At the r2SCAN meta-GGA level, the (110) surface plane of yttrium scandium oxide (Y7ScO12) (C2/c, monoclinic) (top layer YO2, then Y2O2, from the bulk band edges) shows a surface electron affinity of 0.77 eV. At the r2SCAN meta-GGA level, the (010) surface of CuGeF6 (P-1) (ending in F over 2 F, from the bulk band edges) shows a surface electron affinity of 7.41 eV. At the r2SCAN meta-GGA level, the (0001) surface plane of magnesium indium aluminum fluoride (MgInAlF6) (P312, trigonal) (top layer half a layer of In, then 3 F, from the bulk band edges) shows a surface electron affinity of 2.03 eV. At the HSE06 hybrid DFT level, the (10-1) surface plane of monoclinic ScSr2SbO6 (top layer O, then O and O, from the bulk band edges) shows a surface electron affinity of 1.74 eV. At the r2SCAN meta-GGA level, the (101) surface plane of NbPrNaKO5 (P4/nmm, tetragonal) (top layer Na, then 2 O, from the bulk band edges) (remark: 4f levels left out) shows a surface electron affinity of 0.66 eV. According to HSE06 hybrid DFT, the (110) surface plane of rocksalt MnO (top layer MnO, then MnO, from the bulk band edges) has a surface electron affinity of 1.99 eV. According to HSE06 hybrid DFT, the (102) surface plane of ordered Hf0.5Zr0.5O2 (P-4m2, tetragonal) (top layer half a layer of O, then half a layer of O and Zr, from the bulk band edges) has a surface electron affinity of 3.03 eV. At the HSE06 hybrid DFT level, the (010) surface plane of betaII-MnLi2SiO4 (top layer Li2O2, then MnSiO, from the bulk band edges) shows a surface electron affinity of 1.06 eV. At the HSE06 hybrid DFT level, the (1110) surface plane of ordered CdTe0.2S0.8 (I-4m2, tetragonal) (top layer Cd5TeS4, then Cd5TeS4, from the bulk band edges) shows a surface electron affinity of 4.53 eV. According to HSE06 hybrid DFT, the (11-20) surface plane of neodymium manganese aluminum sulfide (Nd3MnAlS7) (P6_3, hexagonal) (top layer Nd, then NdS2, from the bulk band edges) (remark: 4f levels left out) has a surface electron affinity of 1.69 eV. At the DFT-LDA level, the (010) surface of Cs2BaCd2O4 (C2/m) (4.0 Å film) shows a surface electron affinity of 1.15 eV. At the r2SCAN meta-GGA level, the (0001) surface of ScCrS3 (R-3) (ending in Cr over 3 S, from the bulk band edges) shows a surface electron affinity of 6.19 eV. At the HSE06 hybrid DFT level, the (100) surface plane of Ga2BN2P (Imm2, orthorhombic) (4.8 Å thick film) shows a surface electron affinity of 4.17 eV. According to r2SCAN meta-GGA, the (110) surface of KReO4 (I41/a) (ending in O over O, from the bulk band edges) has a surface electron affinity of 3.48 eV. At the HSE06 hybrid DFT level, the (001) surface plane of simmonsite (AlLiNa2F6) (top layer F, then 2 Na, from the bulk band edges) shows a surface electron affinity of -0.81 eV. At the HSE06 hybrid DFT level, the (111) surface of Ba3SrS4 (P4/mmm) (ending in BaS over BaS and SrS, from the bulk band edges) shows a surface electron affinity of 1.85 eV. According to DFT-LDA, the (100) surface plane of Zr2N2O (C2/m, monoclinic) (9.5 Å thick film) has a surface electron affinity of 3.24 eV. According to r2SCAN meta-GGA, the (100) surface plane of intermetallic TiAuIn (F-43m, cubic) (top layer TiIn, then Au, from the bulk band edges) has a surface electron affinity of 4.08 eV. At the HSE06 hybrid DFT level, the (010) surface plane of C14H12CdN8S2 (P-1, triclinic) (top layer H, then H and C, from the bulk band edges) shows a surface electron affinity of 3.38 eV. At the GGA-PBEsol level, the (010) surface of Hg3STe2 (Cmc21) (7.7 Å film) shows a surface electron affinity of 4.39 eV. At the HSE03 level, a film with its surfaces parallel to the (11-20) planes of nickel fluoride (NiF3) (ca. 10 Å thick) shows an electron affinity of 8.88 eV. At the r2SCAN meta-GGA level, a film with its surfaces parallel to the (110) planes of vanadium cobalt arsenide (VCoAs) (slab thickness of about 8 Å, surface indexed in the ordered cell) (remark: doubtful) shows an electron affinity of 4.49 eV. According to HSE06 hybrid DFT, the (101) surface plane of ordered AlSb0.5As0.5 (I-42d, tetragonal) (top layer half a layer of Al, then As, from the bulk band edges) has a surface electron affinity of 3.42 eV. At the HSE06 hybrid DFT level, the (010) surface plane of magnesium silver indium selenide (MgAgInSe3) (Cm, monoclinic) (6.4 Å thick film) shows a surface electron affinity of 3.89 eV. According to HSE06 hybrid DFT, the (110) surface plane of strontium copper oxide (Sr3Cu2O5) (Immm, orthorhombic) (top layer 2 O, then Sr3Cu2O3, from the bulk band edges) has a surface electron affinity of 3.12 eV. According to HSE06 hybrid DFT, the (110) surface of GaAlSb2 (I-42d) (13.0 Å film) has a surface electron affinity of 3.87 eV. According to HSE06 hybrid DFT, the (110) surface plane of silver titanium oxide (Ag2TiO3) (C2/c, monoclinic) (top layer Ag, then O and TiO, from the bulk band edges) has a surface electron affinity of 3.65 eV. At the HSE06 hybrid DFT level, the (010) surface plane of Cs2Mn(SO4)2·6H2O (P2_1/c, monoclinic) (top layer O, then OH, from the bulk band edges) shows a surface electron affinity of 1.03 eV. At the HSE06 hybrid DFT level, the (102) surface plane of silver mercury iodide (Ag2HgI4) (I-4, tetragonal) (top layer I, then Ag2HgI2, from the bulk band edges) shows a surface electron affinity of 4.37 eV. At the r2SCAN meta-GGA level, the (001) surface plane of Tutton salt Tl2Zn(SO4)2·6H2O (top layer H (out of OH2), then half a layer of H, OH (out of OH2), 2 O, H, Tl, O, SH, O, O, H, ZnO2, H, O, O, SH, O, Tl, H, 2 O, OH2, 2 H, OH2 and 2 O, from the bulk band edges) shows a surface electron affinity of 1.63 eV. According to HISS, the (001) surface of pyrite PdN2 (Pa-3) (9.7 Å film) has a surface electron affinity of 3.84 eV. According to r2SCAN+SOC, the (100) surface plane of AlGa2N2P (Imm2, orthorhombic) (6.8 Å thick film) has a surface electron affinity of 3.53 eV.